At the r2SCAN meta-GGA level, Hf6InN(10-11) (R-3, No. 148) (terminated by a half-occupied layer of In over Hf) shows a surface energy of 1.9 J m-2.